DFT results

* amorphous antimony-tellurium-selenium (47 at.% Sb, 24 at.% Te and 29 at.% Se): r2SCAN+rVV10 (remark: a learned potential made the glass; its conductivities tend to be high) Cahill minimum lattice thermal conductivity at 300 K 0.25 W m⁻¹ K⁻¹, high-temperature amorphous limit of thermal conductivity (Cahill–Pohl) 0.25 W m⁻¹ K⁻¹, longitudinal speed of sound 2.26 km/s, v$_T$ 1.20 km/s
* Ba6Fe8S15 (I4/m): DFT (r2SCAN) shortest Fe–S distance 2.26 Å, shortest Ba–S distance 3.09 Å